PBEsol gives lutetium iron carbide (LuFeC) (P42/mmc) a net moment of 0.00 μB/formula unit.
r2SCAN predicts that Tc3N2 (P3m1) has a magnetic moment of 0.00 μB per formula unit.
r2SCAN+rVV10 gives rubidium potassium copper bromide (RbKCuBr4) (P21/m) a magnetic moment of 0.00 μB/formula unit.
HSE06 gives Ge2O6Si (P42/mnm) a magnetic moment of 0.00 μB per formula unit.